{"formula": "BaAg2SiSe2S2", "sg": "C2", "xc": "r2SCAN+rVV10", "unit cell volume (16 atoms) [Å³]": 387.4, "volume per atom [Å³]": 24.21}
{"formula": "Ta4Al23", "sg": "P6_3/mmc", "xc": "HSE12s", "unit cell volume (54 atoms) [Å³]": 928.0, "volume per atom [Å³]": 17.19}
{"formula": "YAgTe2", "sg": "P3m1", "xc": "HSE06", "unit cell volume [Å³]": 128.1, "number of formula units Z": 1}
{"formula": "Ti2Co4GeAl", "sg": "P4/mmm", "xc": "r2SCAN", "unit cell volume [Å³]": 98.88, "number of formula units Z": 1}
{"formula": "spinel mercury chromium sulfide", "xc": "HSE06", "unit cell volume (Z = 8) [Å³]": 1090}
{"formula": "NiPt2Te3", "sg": "C2/m", "xc": "r2SCAN", "unit cell volume (24 atoms) [Å³]": 542.9, "volume per atom [Å³]": 22.62}
{"formula": "europium(II,III) sulfide (Eu3S4)", "sg": "I-43d", "xc": "PBE", "unit cell volume [Å³]": 629.7, "number of atoms in the cell": 28, "volume per atom [Å³]": 22.49}
{"formula": "NbP", "sg": "Cmcm", "xc": "r2SCAN+SOC", "unit cell volume [Å³]": 123.6, "number of atoms in the cell": 8, "volume per atom [Å³]": 15.45}
{"formula": "RuWO5", "sg": "I4mm", "xc": "PBEsol", "unit cell volume [Å³]": 235.0, "number of atoms in the cell": 14}
{"formula": "In3AlPSb3", "sg": "R3m", "xc": "MACE-MPA-0 (machine-learned potential)", "unit cell volume (hexagonal axes) [Å³]": 764.2, "number of formula units Z": 3, "volume per atom [Å³]": 31.84}
{"formula": "SnTi2S5Se", "sg": "Cm", "xc": "rVV10", "unit cell volume (18 atoms) [Å³]": 393.8}
{"formula": "SrZrGaSb", "sg": "Amm2", "xc": "SevenNet-0 (machine-learned potential)", "remark": "doubtful: it relaxed to a cell whose proportions differ from the given one's by over 8%", "unit cell volume [Å³]": 224.2, "number of formula units Z": 2}
{"formula": "ErCdGa", "sg": "P-62m", "xc": "r2SCAN", "unit cell volume [Å³]": 192.1, "number of formula units Z": 3, "volume per atom [Å³]": 21.34}
{"formula": "Li2TaSbO6", "sg": "R-3", "xc": "PET-OMat-S (machine-learned potential)", "unit cell volume (hexagonal axes, Z = 3) [Å³]": 323.9}
{"formula": "HfTi2N", "sg": "C2/m", "xc": "r2SCAN", "unit cell volume [Å³]": 241.4, "number of formula units Z": 4}
{"formula": "RhPtGe", "sg": "P-62m", "xc": "r2SCAN", "unit cell volume [Å³]": 133.5, "number of atoms in the cell": 9}